strontium thorium manganese arsenide Sr2ThMn2As4 in R-3m by DFT (r2SCAN) → magnetic moment per formula unit 0.00 μB
Hg3Te2S in C2 by r2SCAN+rVV10 → magnetic moment per formula unit 0.00 μB
Co2B (dicobalt boride) in I4/mcm by MS-PBEl → magnetic moment per formula unit 2.54 μB
magnesium titanium oxide MgTi2O4 in R3m by DFT (r2SCAN) → magnetic moment per formula unit 0.00 μB
titanium lead oxide Ti3PbO in Pm-3m by r2SCAN+SOC (remark: another spin order may be lower) → magnetic moment per formula unit 4.05 μB
Fe7Pt8Pd in Cmmm by AM05 (remark: another spin order may be lower) → magnetic moment per formula unit 23.22 μB
Ba2GeO4 (barium orthogermanate) in Pnma by r2SCAN0 → magnetic moment per formula unit 0.00 μB
molybdenum carbide Mo4C in P2/m by DFT (r2SCAN) → magnetic moment per formula unit 0.00 μB
ZnGeN2 (zinc germanium nitride) in P3m1 by DFT (r2SCAN) → magnetic moment per formula unit 0.00 μB
manganese tin germanide Mn5Sn3Ge4 in I4mm by DFT-PBE (remark: another spin order may be lower) → magnetic moment per formula unit 9.0 μB
Rb2Ni4O8(CO3) in P3m1 by r2SCAN+rVV10 → magnetic moment per formula unit 1.54 μB
Sr-Cu-Ga compound SrCu2Ga in R-3m by DFT (r2SCAN) → magnetic moment per formula unit 0.00 μB
V3NiAl in P21/m by DFT (r2SCAN) → magnetic moment per formula unit 0.00 μB
GdOCl (gadolinium oxychloride) in P4/nmm by PBEsol+SOC (remark: other calculations of this phase find no net moment) → magnetic moment per formula unit 6.95 μB
NaTh2AgSb2O2 in P-4m2 by DFT (r2SCAN) → magnetic moment per formula unit 0.00 μB
Co4Cu3 in I4/mmm by LDA (VWN) (remark: another spin order may be lower) → magnetic moment per formula unit 5.96 μB
half-Heusler TiCoSn by r2SCAN0 → magnetic moment per formula unit 1.0 μB
uranium cobalt boride UCo2B2 in I4/mmm by DFT (r2SCAN) → magnetic moment per formula unit 0.00 μB
Cs2K4AsP in P4/mmm by r2SCAN+rVV10 → magnetic moment per formula unit 0.00 μB
MnSc2O4 in Fd-3m by r2SCAN+U → magnetic moment per formula unit 0.00 μB
mercury titanium oxide HgTi2O5 in Cmcm by hybrid DFT (HSE06) → magnetic moment per formula unit 0.00 μB
Mn2O3(OH) in Pmc2_1 by r2SCAN+U → magnetic moment per formula unit 0.00 μB
sodium ruthenium lead oxide NaRuPb2O6 in P2_1/c by DFT-PBEsol (remark: another spin order may be lower) → magnetic moment per formula unit 1.03 μB
Sr3CaMn4O12 in C2 by DFT (r2SCAN) (remark: another spin order may be lower) → magnetic moment per formula unit 12.0 μB
Li2TlBr2Cl in P-4m2 by DFT (r2SCAN) → magnetic moment per formula unit 0.00 μB
Fe2Al in I41/amd by hybrid DFT (HSE06) → magnetic moment per formula unit 5.28 μB
potassium nickel chloride K2NiCl5 in I4mm by DFT-PBEsol → magnetic moment per formula unit 1.00 μB
Tl2MnCl2Br4 in I4/mmm by PBEsol+SOC (remark: other calculations of this phase find no net moment) → magnetic moment per formula unit 3.00 μB
VSnS2Se2 in P-3m1 by rev-vdW-DF2 (remark: another spin order may be lower) → magnetic moment per formula unit 1.02 μB
ScNb4B6 in Cmmm by DFT (r2SCAN) → magnetic moment per formula unit 0.00 μB
nickel molybdenum oxide Ni3MoO6 in C2 by r2SCAN+U (remark: the magnetic order is undecided) → magnetic moment per formula unit 2.0 μB
Cu4BrCl5 in Pmmn by r2SCAN+U → magnetic moment per formula unit 2.0 μB